DFT results

Task: estimate the PET-OMat-S (machine-learned potential) result for monoclinic Ga1 In1 S2 [C2/c, #15].
Answer: unit cell volume 422.7 Å³, number of formula units Z 4 and volume per atom 26.42 Å³

Task: estimate the DFT-r2SCAN result for orthorhombic Ca1 Cl1 P1 S2 Zn3 [Immm, #71].
Answer: unit cell volume 305.6 Å³, number of atoms in the cell 16 and volume per atom 19.10 Å³

Task: estimate the r2SCAN+SOC result for orthorhombic Ge2 Ta1 Ti1 [Pmmm, #47].
Answer: cell volume 65.20 Å³ and number of formula units Z 1

Task: estimate the DFT-HSE06 result for trigonal As2 Li3 Y1 [P-3m1, #164].
Answer: volume of the unit cell (6 atoms) 104.0 Å³ and volume per atom 17.33 Å³

Task: estimate the DFT-r2SCAN result for tetragonal Cd1 F4 Na4 O1 [P4/nmm, #129].
Answer: unit cell volume 245.8 Å³ and number of formula units Z 2

Task: estimate the MACE-MPA-0 (machine-learned potential) result for Ru2GeO [R3m].
Answer: cell volume (hexagonal axes, Z = 3) 145.2 Å³

Task: estimate the MS2 result for tetragonal P1 Pd1 Sr1 [I41md, #109].
Answer: unit-cell volume (Z = 4) 259.4 Å³ and volume per atom 21.62 Å³

Q: What does BLYP give for tetragonal S4 Sc5 Si1 [I4/m, #87]?
A: The conventional cell volume (20 atoms) is 384.2 Å³ and the volume per atom is 19.21 Å³.

Q: What does DFT-r2SCAN give for orthorhombic Ca4 O1 S3 [Pmn21, #31]?
A: The volume of the conventional unit cell (16 atoms) is 402.6 Å³.

Task: estimate the PET-OMat-S (machine-learned potential) result for trigonal Ba1 O6 Rh1 S1 [P312, #149].
Answer: cell volume 123.9 Å³ and number of atoms in the cell 9

Q: What does DFT (LDA) give for tetragonal As4 Ge1 Pb2 Sn1 [I-4, #82]?
A: The cell volume is 415.1 Å³ and the number of formula units Z is 2.

Q: What does DFT-r2SCAN give for tetragonal Al3 As2 Cu1 Se2 [P-4m2, #115]?
A: The cell volume V is 177.8 Å³ and the number of formula units Z is 1.